First-principles data

Q: What does DFT-r2SCAN give for Ag2 Ba1 Mg1 Nb2 O8 in P-3?
A: The unit cell volume (14 atoms) is 204.4 Å³.

Q: What does MACE-MPA-0 (machine-learned potential) give for Te4 V3 in P63/m (remark: doubtful: it relaxed to a cell whose proportions differ from the given one's by over 8%)?
A: The conventional cell volume is 356.8 Å³ and the number of atoms in the cell is 14.

Task: estimate the PET-OMAD-S (machine-learned potential) result for Cr3 N4 Ta3 W2 in P4mm.
Answer: conventional cell volume (Z = 1) 133.4 Å³

Task: estimate the SevenNet-0 (machine-learned potential) result for LiNaZnS2 in C2/c.
Answer: volume of the conventional unit cell 446.1 Å³, number of formula units Z 4 and volume per atom 22.31 Å³

Q: What does DFT-r2SCAN give for Ir3 Ni4 Pd1 in Pmm2?
A: The unit-cell volume is 100.6 Å³ and the number of atoms in the cell is 8.

Task: estimate the DFT-r2SCAN result for Hf3Ti2Ga3 in P63/mcm.
Answer: cell volume 289.1 Å³, number of formula units Z 2 and volume per atom 18.07 Å³

Task: estimate the r²SCAN+rVV10 result for VSn2PtS8 in P2/m.
Answer: unit cell volume (12 atoms) 248.7 Å³

Task: estimate the DFT-PBEsol result for Ti3SnO8 in Immm.
Answer: unit cell volume (24 atoms) 259.3 Å³

Q: What does DFT-HSE06 give for Mg3 Pd2 in P-3m1?
A: The conventional cell volume is 94.28 Å³ and the number of atoms in the cell is 5.

Task: estimate the SevenNet-0 (machine-learned potential) result for Mo6 Nb1 Ta1 Ti1 in Fmm2.
Answer: unit-cell volume 593.6 Å³, number of atoms in the cell 36 and volume per atom 16.49 Å³

Task: estimate the MACE-MPA-0 (machine-learned potential) result for Ag6 Mg1 O4 in P63mc.
Answer: volume of the unit cell (22 atoms) 319.3 Å³

Q: What does DFT-PBEsol give for cesium silver indium chloride double perovskite?
A: The volume of the unit cell (40 atoms) is 1119 Å³ and the volume per atom is 27.97 Å³.

Task: estimate the PET-OMat-S (machine-learned potential) result for NbFeAs in P-62m (remark: not the ground state).
Answer: conventional cell volume (9 atoms) 128.9 Å³

Task: estimate the DFT-r2SCAN result for As2 Ca1 Ni2 in P4/nmm.
Answer: unit cell volume 162.1 Å³ and number of atoms in the cell 10

Task: estimate the rev-vdW-DF2 result for Sn2SeCTe5 in P3m1.
Answer: conventional cell volume 250.2 Å³, number of atoms in the cell 9 and volume per atom 27.79 Å³

Q: What does DFT-PBEsol give for ordered Ge0.875Si0.125 in R3m?
A: The volume of the conventional unit cell (hexagonal axes, 24 atoms) is 538.1 Å³.